DFT results

V2WO6 (P4_2/mnm, tetragonal), temperature: 300 K; r²SCAN+U; phonon thermal conductivity 10 W/mK; κ_L (isotopically pure) 10 W/mK; lattice thermal conductivity of a polycrystal with 100 nm grains 6.8 W/mK; phonon thermal diffusivity 3.6 mm²/s; heat capacity at constant volume (C_v) 2.91 MJ/(m³ K); heat-capacity-weighted mean anharmonic linewidth relative to frequency (%) 1.9
Zr2OS3 (C2/m, monoclinic); DFT (r2SCAN); Zr 4d orbital occupancy per atom 2.2; band center ε_4d − E_VBM of occupied Zr states -3.49 eV; O 2p orbital occupancy per atom 4.9; band center ε_2p − E_VBM of occupied O states -4.84 eV; S 3p orbital occupancy per atom 4.6; band center ε_3p − E_VBM of occupied S states -2.53 eV
Ba3Sr2CaO6 (P-62m); SevenNet-0 (machine-learned potential); Voigt–Reuss–Hill shear modulus 30.45 GPa; VRH-averaged elastic modulus E 80.07 GPa; frequency of the highest optical mode at Γ in the computed cell 415.4 cm-1; energy of mixing ΔE_mix (reference states: BaSrO2 and BaCaO2, both in space group P-6m2) 1.466 meV per atom; isotropic Poisson ratio (VRH) 0.315; polycrystalline longitudinal elastic wave velocity v_l 4.629 km/s
MgMnI4 (C2/m, monoclinic); r²SCAN+U+rVV10; net magnetization 0.00 μ_B/atom
Pt(111) [Fm-3m] on TiGe2(001) [Fddd], coincidence cell 3; r²SCAN+rVV10; interface separation energy 4.78 J/m²; minimum atom–atom distance between film and substrate 2.51 Å; contact potential difference Φ(Pt) − Φ(TiGe2) 1.84 eV
orpiment (arsenic trisulfide), +1% (010) biaxial strain; PET-OMat-S+D3(BJ) (machine-learned potential); E(ε) − E(0) 1.187 meV per atom; average in-plane stress (σ_xx + σ_yy)/2 (tensile > 0) 0.831 GPa
calcium ferrite (Pnma, orthorhombic); r²SCAN+U; net magnetization 0.00 μ_B/atom
K2LiMgCl5 (Cmc2_1, orthorhombic); r²SCAN+rVV10 shifted to the HSE06 gap; zero-frequency electronic refractive index 1.63; electronic dielectric constant 2.65; index of refraction at 589 nm 1.64; static electronic birefringence 0.007; birefringence at 589 nm 0.008; V_d 52
CsPbI2F (P4/mmm); r²SCAN+rVV10; shortest Pb–F bond length 2.35 Å; shortest Pb–I bond length 3.22 Å; shortest Cs–I bond length 3.99 Å
HgCdS2 (R3m); HSE06+SOC; relaxation-time-normalized electrical conductivity of the undoped crystal at 600 K 0.00011 ×10¹⁸ per Ω m s; relaxation-time-normalized electrical conductivity of the undoped crystal at 900 K 0.0076 ×10¹⁸ per Ω m s
Ir5Pt (Cmmm, orthorhombic); DFT (r2SCAN); real part of the dielectric constant at a wavelength of 633 nm -24; imaginary permittivity ε″ at 633 nm 35
(100) Sn2Si3C2Ge3 surface (I-4m2, tetragonal), 5.6 Å thick; hybrid DFT (HSE06) (remark: doubtful: the cells may differ in a second way, such as a distortion that only some of them made, so their differences needn't come from the stated change); work function 4.88 eV
HfV2F8 (C2/m, monoclinic); r²SCAN+U shifted to the HSE06 gap; zero-frequency electronic refractive index 1.56; electronic dielectric constant 2.44; index of refraction at 589 nm 1.58; static electronic birefringence 0.047; birefringence at 589 nm 0.054; V_d 39
silicon (C2/m, monoclinic), substitutional Al atom (site 1 of 4), x_Al = 2.08%; hybrid DFT (HSE06); theoretical largest energy gap near the Fermi level 0.677 eV; theoretical energy gap between occupied and unoccupied states 0.000 eV [measured: undoped Si (diamond structure, Fd-3m): band gap = 1.1 eV (0 K)]
La2RhPd3Ga4 (P-4m2, tetragonal); DFT (r2SCAN); bulk modulus B_0 112 GPa
Y6Pt5Au (Cmmm, orthorhombic); DFT (r2SCAN); absorptive part of the interband relative permittivity at 0.5 eV 17; absorptive part of the interband relative permittivity at 0.75 eV 6.4; absorptive part of the interband relative permittivity at 1 eV 4.3; absorptive part of the interband relative permittivity at 1.25 eV 4.2; absorptive part of the interband relative permittivity at 1.5 eV 5.8; absorptive part of the interband relative permittivity at 2 eV 9.2
SrBe3O4 (P-62c, hexagonal); DFT (r2SCAN); density 3.65 g/cm³; decomposition energy ΔE_d (compound minus competing phases) -10 meV per atom; cohesive energy of the solid 6.06 eV/atom
CrPaRuO6 (P-31c); r²SCAN+U; modulus of the Cr atomic spin moment with SO coupling 2.34 μB; modulus of the Ru atomic spin moment with SO coupling 1.07 μB; net μ_spin (SOC) 1.01 μB per formula unit
TaVSe4 (C2/m, monoclinic); r²SCAN+rVV10; 44 component of the elastic stiffness tensor in Voigt notation 37.7 GPa; 55 component of the elastic stiffness tensor in Voigt notation 22.0 GPa; 66 component of the elastic stiffness tensor in Voigt notation 25.6 GPa; 15 component of the elastic stiffness tensor in Voigt notation -3.8 GPa; 25 component of the elastic stiffness tensor in Voigt notation -5.4 GPa; 35 component of the elastic stiffness tensor in Voigt notation -22.8 GPa
Pb3IrO7 (Cmcm); DFT (r2SCAN); formation energy -1.04 eV/atom
Co2TiSi (Fm-3m); DFT-PBE; μ_spin(Co) 1.02 μB; μ_spin(Ti) 0.00 μB
C18H17BrO2S (P-1, triclinic); r²SCAN+rVV10; energy above the hull (EAH) 193 meV per atom; cohesive energy of the solid 4.94 eV/atom; density 1.64 g/cm³
ScZrOs2 (P4/mmm, tetragonal); DFT (r2SCAN); net magnetization 0.00 μ_B/atom
RbInH2 (Cmcm, orthorhombic); DFT (r2SCAN); volume 23.8 Å3/atom
Mg(0001) [P6_3/mmc] on Rb2Se(111) [Fm-3m]; r²SCAN+rVV10; minimum atom–atom distance between film and substrate 2.58 Å; interface dipole potential step ΔV 1.73 eV
Ni2Pt3Cu (P4/mmm, tetragonal); DFT (r2SCAN); Ni 3d orbital occupancy per atom 8.7; occupied Ni 3d band center relative to the Fermi level -2.16 eV; Pt 5d orbital occupancy per atom 9.0; occupied Pt 5d band center relative to the Fermi level -3.53 eV; Cu 3d orbital occupancy per atom 9.7; occupied Cu 3d band center relative to the Fermi level -2.48 eV
10H-silicon carbide (P3m1, trigonal); r²SCANh; theoretical band gap 2.96 eV [measured: SiC (phase not stated): band gap = 3.26 eV]
Ta3Co5 (Cmmm, orthorhombic); hybrid DFT (HSE06); volume 12.8 Å3/atom
Ti2Ir2BiAs (Pm, monoclinic), Ir monovacancy, site at 0.74 0 0.01, multiplicity 1, Wyckoff letter a; r²SCAN with HSE06 band edges; zero-phonon line for hole capture in charge state 0 0.79 eV; relaxation energy E_rel (hole capture, initial charge 0) 0.14 eV; mean phonon energy of the q → q + 1 hole-capture transition with q = 0 20 meV; S (Huang–Rhys, lower bound) for h⁺ capture at q = 0 7.0; classical hole capture barrier (q = 0) 0.78 eV; photoluminescence peak energy for radiative recombination of a valence-band hole with the defect in charge state 0 0.65 eV
SrMgHgF6 (P-31c, trigonal); DFT (r2SCAN); energy above the hull (EAH) 61 meV per atom; cohesive energy of the solid 4.20 eV/atom; density 5.10 g/cm³; SOC-corrected formation energy -3.162 eV/atom
SmRh2Ge2 (I4/mmm, tetragonal); DFT (r2SCAN); 400–700 nm absorption cross section per volume of a sphere in water in the small-particle limit 19 μm²/μm³; 700–1350 nm absorption cross section per volume of a sphere in water in the small-particle limit 5.7 μm²/μm³
P-3m1 Er2O2Se(01-11) on C2/c CaGa4O7(110); r²SCAN+rVV10; interface separation energy 1.69 J/m²; minimum atom–atom distance between film and substrate 2.19 Å; interface dipole potential step ΔV 0.14 eV